Computed values

| compound | symmetry | method | density of states at the Fermi energy [per eV per atom] |
|---|---|---|---|
| Ba$_{2}$NiPdN | P4/mmm | r2SCAN | 0.35 |
| K$_{7}$AuH$_{5}$ | Cmcm | r²SCAN+rVV10 | 0.29 |
| LaNiRhAsP | P4/nmm | r2SCAN | 0.31 |
| LaInAl | Immm | r2SCAN | 0.49 |
| Hf$_{2}$GaBi$_{3}$ | P-4m2 | r2SCAN | 0.41 |
| SrCu$_{4}$Bi | F-43m | r2SCAN | 0.25 |
| Zr$_{4}$NbC$_{4}$ | I4/m | r2SCAN | 0.48 |
| Mg5Au4In | P4/mmm | r2SCAN | 0.27 |
| SrCaInSn | F-43m | r2SCAN | 0.59 |
| Nb$_{5}$H$_{4}$ | I4/m | r2SCAN | 0.20 |
| scandium monogermanide (ScGe) | Cmcm | r2SCAN | 0.53 |
| ScHf$_{6}$N | C2/c | r2SCAN | 0.69 |
| NbV5Mn6 | Cmmm | r2SCAN | 0.61 |
| Cu$_{4}$Zn$_{4}$Ga | I4/mmm | r2SCAN | 0.23 |
| Li$_{3}$Pa$_{3}$ZrSe$_{8}$ | R-3m | r2SCAN | 0.49 |
| Nd2Zn6Ge3 | P-62m | r2SCAN | 0.12 |
| IrPt | P4/nmm | r2SCAN | 0.95 |
| La$_{2}$PdSn$_{8}$ | P4/mmm | r2SCAN | 0.57 |
| DyCo3Ga2 | P6/mmm | r2SCAN | 0.56 |
| Ca$_{3}$Ag$_{2}$Zn | P4/mmm | r2SCAN | 0.79 |
| Ti$_{4}$MnN$_{2}$ | Cmcm | r2SCAN | 0.35 |
| PuRuGaH$_{2}$ | Cmcm | r2SCAN | 0.51 |
| RuRh$_{2}$Au | P4/mmm | r2SCAN | 0.87 |
| Mo$_{3}$CrRh$_{6}$ | P2$_{1}$/m | r2SCAN | 0.68 |